AlAgMg2S4 (No. 42) was studied in SOGGA11, where its unit cell volume equals 722.4 Å³ and its number of formula units Z equals 4. Within r2SCAN, Rb3PTe4 (I-43m) is found to have a unit cell volume of 678.5 Å³ and a number of formula units Z of 2. RhCaGeH (No. 129) was studied in r2SCAN, where its unit cell volume equals 133.1 Å³ and its number of formula units Z equals 2. WMg2Se5 (No. 1) was studied in r2SCAN+rVV10, where its unit cell volume equals 1818 Å³ and its number of atoms in the cell equals 80. Within PET-OMAD-S+D3(BJ) (machine-learned potential), InBi3Se6 (No. 160) is found to have a unit cell volume (hexagonal axes) of 771.0 Å³ and a number of atoms in the cell of 30. Within PBEsol+D3(BJ), ZnSe is found to have a unit cell volume (Z = 4) of 179.2 Å³. Ir2BaO6 (No. 162) was studied in r2SCAN, where its unit cell volume equals 135.9 Å³, its number of atoms in the cell equals 9 and its volume per atom equals 15.10 Å³. PdLi2H2 (No. 139) was studied in r2SCAN, where its unit cell volume equals 98.50 Å³ and its number of atoms in the cell equals 10.